Compound, Functional, Electron-phonon coupling constant λ, Electrons' mean free path at 300 K [nm]
B2 PdIn, DFT (PBEsol), 0.551, 7.848